Calculated properties

ZnSiAs2 (Pna21) was studied in LDA, where its conventional cell volume equals 334.4 Å³, its number of formula units Z equals 4 and its volume per atom equals 20.90 Å³.